Heusler Ni₂TiGa (Fm-3m) by r2SCAN -> position of the reflectivity dip 480 nm, reflectance at the dip 44 %
tetragonal BaSr₄Zn₅ (P4/mmm) by r2SCAN -> position of the reflectivity dip 690 nm, reflectance at the dip 58 %
orthorhombic CaScZn₄ (Pmmm) by r2SCAN -> position of the reflectivity dip 450 nm, reflectance at the dip 41 %
Co4RhIr (F-43m) by r2SCAN -> position of the reflectivity dip 440 nm, reflectance at the dip 49 %